Simulation summary

| Formula | Symmetry | Case | Method | Result |
|---|---|---|---|---|
| W0.75Nb0.25S2 | R3m | random mixed crystal | r²SCAN+rVV10 | formation energy per atom -0.99 eV/atom |
| La4Ti26N39 | P1 | - | r2SCAN | cell volume per atom 12.4 Å³ per atom |
| HgInAsSe | R3m | point defect Mg_In | r²SCAN+rVV10 with HSE06 band edges | (−1/0) thermodynamic transition level above the valence band edge 0.02 eV; (−1/0) thermodynamic transition level below the conduction band edge 0.18 eV |
| MnSb3 | Im-3 | - | r²SCAN+DMFT at 600 K with a fixed double counting, paramagnetic, with an assumed rate for phonons | DMFT-calculated specific electrical resistance at 600 K 185 micro-ohm cm; DFT+DMFT thermopower S(600 K) -19.2 uV/K |
| C18H12CuKN2O2 | P-1 | - | r²SCAN+rVV10 | electron DOS effective mass 6.2 mₑ; N_C (300 K) 3.9e+20 per cm³; energy separation to the next conduction band 0.22 eV; hole effective mass 37 mₑ; hole DOS mass m_dh 12 mₑ; valence band effective density of states N_v at 300 K 1.1e+21 per cm³ |
| Sc6GeP2Te3 | C2/m | - | r2SCAN | PDOS(E_F) of scandium 3d orbitals per eV per atom of Sc 0.66; PDOS(E_F) of germanium 4s orbitals per eV per atom of Ge 0.003; PDOS(E_F) of germanium 4p orbitals per eV per atom of Ge 0.099; PDOS(E_F) of phosphorus 3p orbitals per eV per atom of P 0.042; PDOS(E_F) of tellurium 5s orbitals per eV per atom of Te 0.002; PDOS(E_F) of tellurium 5p orbitals per eV per atom of Te 0.074 |
| GaAlSb2 | P-4m2 | point defect V_Sb^{×}, Sb-rich conditions | r²SCAN+rVV10 | formation energy without structural relaxation 4.16 eV |
| La3Pd2Zn9 | Immm | - | r2SCAN | ⟨q_Bader⟩(La) 1.40 e; ⟨q_Bader⟩(Pd) -0.83 e; ⟨q_Bader⟩(Zn) -0.28 e |